GaV4S8 in F-43m by r2SCAN -> calculated band gap of the insulating spin channel 1.10 eV
Sc4HfPd5 in P4/mmm by vdW-DF (remark: doubtful: it includes the strain energy of another functional's geometry) -> enthalpy of formation -0.86 eV/atom
VSnO4 in I41md, moments alternating up-down-up-down by PBEsol -> magnetic moment per atom 0.00 μB/atom
CsBaHg4 in P6/mmm by r2SCAN -> Drude plasma energy ħΩ_p 3.13 eV, root-mean-square Fermi velocity 4.91 ×10⁵ m/s, ρλ 26.2 ×10⁻¹⁶ Ω m², ħω_p,min 1.56 eV, largest principal plasma frequency 3.68 eV, ρλ along the most favorable axis 19.9 ×10⁻¹⁶ Ω m²